First-principles data

At the DFT-r2SCAN level, Ba₃Sc₂Cr₂As₂O₅ (#139) shows a net spin moment of 0.00 μ_B/atom.

According to rev-vdW-DF2, BiSb₃O₆ (#1) has an energy relative to the most stable decomposition products of 26 meV/atom.

At the DFT-PBEsol level, B2 ScRu shows a lattice constant a of 3.165 Å, a ρ of 7.646 g/cm3, a mean distance to the closest neighbouring atom of 2.741 Å and an average distance between Sc and its 8 nearest neighbours of 2.741 Å. Experiment gives ScRu (Pm-3m) a = 3.203 Å (CsCl type) and a density of 7.4 g/cm³ (B2).

According to PET-OMAD-S (machine-learned potential), half-Heusler MgAuSn has a bulk modulus B0 of 72 GPa.

At the DFT-PBE level, YGa (Cmcm) shows a ρ of 5.46 g/cm3, an energy relative to the most stable decomposition products of -49 meV/atom, a cohesive energy of 4.08 eV atom⁻¹ and an electronic DOS g(EF) of 0.94 per eV per atom.

At the r2SCAN+rVV10, averaged at 300 K level, CsSnI₂Cl (#62) shows an avg. mh* of 1.49 mₑ.

According to r2SCAN+rVV10, potassium trifluoroberyllate (#62) has an E_f of -3.41 eV atom⁻¹.

According to DFT-r2SCAN, Ti2Co5Be3 (R-3m) has a ρ of 6.76 g/cm3, an energy relative to the most stable decomposition products of 37 meV/atom, a cohesive energy of 4.72 eV atom⁻¹ and an electronic DOS g(EF) of 0.38 per eV per atom.